DFT results

## rhombohedral Sn<sub>2</sub>ScLiO<sub>6</sub> in R3, #146, +1.2% uniaxial strain along [0001]
HSE06 results
calculated smallest direct gap: 4.433 eV
energy relative to the unstrained cell: 1.041 meV/atom
uniaxial stress, positive in tension: 2.428 GPa

## ilmenite-type VCuO<sub>3</sub> in R-3, #148
HSE06 results
calculated smallest direct gap: 1.790 eV